First-principles data

With r²SCAN+U, we obtain for AgCo2LiO4 [P6_3/mmc] a theoretical band gap of 2.11 eV.

With DFT (r2SCAN), we obtain for Ag4In2Mg3Zn2 [P-3m1] a states at the Fermi level of 0.23 per eV per atom.

With DFT (r2SCAN), we obtain for Au2CoZn8 [Immm] a net magnetic moment of 0.00 μB/atom.

With DFT (r2SCAN), we obtain for MgZnGa2 [Cmcm] an interband ε2 (3 eV) of 16 and an interband ε2 (5 eV) of 2.5.